Calculated properties

crystal, symmetry, theory, result
YFe2Si3, Cmcm, r2SCAN, DOS(EF) 0.48 per eV per atom
SrYRu2Si2, P4mm, PET-OMat-S (machine-learned potential), frequency of the lowest Γ-point optical mode (negative values denote imaginary frequencies) 105.2 cm-1